Simulation summary

formula, space group, system, method, remark, result
strontium titanate (SrTiO₃), "Imma, orthorhombic", "substitutional La impurity at the Sr site, under the most favorable growth conditions for the defect", r²SCAN with HSE06 band edges, "By its imaginary polar vibration the perfect crystal would distort at 0 K, and these numbers are for the undistorted form", defect formation energy at the valence band maximum (q = +1) -3.25 eV; defect formation energy at the valence band maximum (q = 0) 0.13 eV
delafossite copper aluminum oxide, "R3̄m, rhombohedral", "Cu self-interstitial, under the most favorable growth conditions for the defect", r²SCAN with HSE06 band edges, -, defect formation energy at the valence band maximum (q = +1) 1.89 eV
Al₂BaTe₄, "P4/nbm, tetragonal", "Ba self-interstitial, under the most favorable growth conditions for the defect", r²SCAN+rVV10 with HSE06 band edges, further charges may be stable, defect formation energy at the valence band maximum (q = +2) -1.73 eV
BaSb₂Se₄, "P2₁/c, monoclinic", "substitutional La impurity at the Ba site, 4e site, x = 0.34, y = 0.7, z = 0.9, in the growth limit that most favours the defect", r²SCAN+rVV10 with HSE06 band edges, further charges may be stable, defect formation energy at the valence band maximum (q = +1) -0.76 eV